Zr<sub>2</sub>GeSb [R-3m]; r2SCAN meta-GGA; unit cell volume (hexagonal axes, Z = 3) 272.0 Å³; volume per atom 22.67 Å³
lutetium fluoride [P-3m1]; PET-MAD-S 1.6 (machine-learned potential); unit cell volume (Z = 1) 54.91 Å³
SrInGe [Pnma]; r2SCAN meta-GGA; unit cell volume (Z = 4) 326.9 Å³
Y<sub>3</sub>CeLi<sub>4</sub>S<sub>8</sub> [R-3m]; r2SCAN meta-GGA; unit cell volume (hexagonal axes) 1007 Å³; number of atoms in the cell 48
α-tin [Fd-3m]; rev-vdW-DF2; unit cell volume 299.4 Å³; number of atoms in the cell 8
AgTi [I4<sub>1</sub>/amd]; PET-OMat-S (machine-learned potential); unit cell volume 138.7 Å³; number of formula units Z 4
AlGaP<sub>2</sub> [P-4m2]; DFT (PBEsol); unit cell volume 81.18 Å³; number of formula units Z 1
BiLi<sub>2</sub>AsO<sub>6</sub> [C2]; r2SCAN meta-GGA; unit cell volume (20 atoms) 226.0 Å³; volume per atom 11.30 Å³
MgInBr3 [Pm-3m]; GAM; unit cell volume 159.5 Å³; number of atoms in the cell 5; volume per atom 31.90 Å³
indium monosulfide [P6<sub>3</sub>/mmc]; DFT-LDA; unit cell volume (8 atoms) 198.9 Å³; volume per atom 24.86 Å³
ScAsF<sub>8</sub> [Pnma]; r²SCAN+rVV10; unit cell volume 578.0 Å³; number of atoms in the cell 40; volume per atom 14.45 Å³
antimony selenide [C2/m]; DFT-LDA; unit cell volume (Z = 4) 511.8 Å³
CrW<sub>3</sub>Ta<sub>4</sub> [P4/mmm]; r2SCAN meta-GGA; unit cell volume 130.9 Å³; number of formula units Z 1
SrTiO3 [R3m]; DFT (PBE); unit cell volume (hexagonal axes, 15 atoms) 185.1 Å³; volume per atom 12.34 Å³
ordered ZrS<sub>1.5</sub>Te<sub>0.5</sub> [P3m1]; r²SCAN+D3(BJ); unit cell volume (6 atoms) 148.1 Å³; volume per atom 24.69 Å³
KSn2IrS6 [P-31m]; r2SCAN meta-GGA; unit cell volume 275.0 Å³; number of atoms in the cell 10
Be<sub>5</sub>Si<sub>2</sub>N<sub>6</sub> [Cm]; HSE06 hybrid DFT; unit cell volume (Z = 6) 600.6 Å³
Au2ZrCl6 [P-3m1]; DFT (PBEsol); unit cell volume 324.2 Å³; number of atoms in the cell 9
Sc<sub>3</sub>Se<sub>2</sub>P<sub>2</sub> [C2/m]; SevenNet-l3i5 (machine-learned potential); unit cell volume 306.5 Å³; number of atoms in the cell 14
Hf3Zr2C4N [R3m]; DFT (PBEsol); unit cell volume (hexagonal axes) 368.3 Å³; number of atoms in the cell 30
Pd<sub>2</sub>Ag<sub>3</sub>LiH<sub>4</sub> [Amm2]; DFT (PBE) (remark: doubtful: it relaxed to a cell whose proportions differ from the given one's by over 8%); unit cell volume 228.2 Å³; number of formula units Z 2
AlSrNaH<sub>6</sub> [F-43m]; r2SCAN meta-GGA; unit cell volume 403.9 Å³; number of atoms in the cell 36
AlInN<sub>2</sub> [Cm]; DFT (PBEsol); unit cell volume 204.8 Å³; number of formula units Z 4
Eu<sub>2</sub>CCl<sub>2</sub> [P-3m1]; r2SCAN meta-GGA; unit cell volume (Z = 1) 126.5 Å³; volume per atom 25.30 Å³